DFT results

LuNi2 in Imma, No. 74
functional: DFT (r2SCAN)
total magnetic moment per formula unit: 0.49 μB

Co4InBi in P-6m2
functional: SCAN
remark: doubtful: the run may have ended in a false, metastable or unconverged electronic or spin state; another spin order may be lower
magnetic moment: 5.15 μB/formula unit

WRe4N in P3m1
functional: DFT (r2SCAN)
total spin moment: 0.00 μB per formula unit

Pt4Co3NiGa4 in P-1, No. 2
functional: hybrid DFT (HSE06)
remark: another spin order may be lower
net moment: 5.68 μB/formula unit

Rb2CuMnCl5 in Cmc21
functional: r²SCAN+U+rVV10
magnetic moment per formula unit: 5.00 μB

Li2CuP4O12 in P-1, No. 2
functional: DFT (r2SCAN)
net magnetic moment per f.u.: 1.00 μB

Al4GeC2 in C2/m, No. 12
functional: DFT (r2SCAN)
net magnetic moment: 0.00 μB per formula unit

PdPt4PbGe in P4/mmm, No. 123
functional: DFT (r2SCAN)
net magnetic moment: 0.00 μB per formula unit

Ni3Rh in Pm-3m
functional: DFT (PBEsol)
total spin moment: 2.54 μB/formula unit

GaF3 in Pm-3m
functional: DFT (r2SCAN)
net moment: 0.00 μB/formula unit

Co3LiGa2 in P4/mmm, No. 123
functional: hybrid DFT (HSE06)
remark: another spin order may be lower
total spin moment per formula unit: 5.75 μB

Co3Fe6Ga3O16 in Pm, No. 6
functional: r²SCAN+U
magnetic moment: 32.00 μB/formula unit